Computed values

r2SCAN predicts that Sc6AsP2Te3 in C2/m, #12 has a bulk modulus of 82 GPa.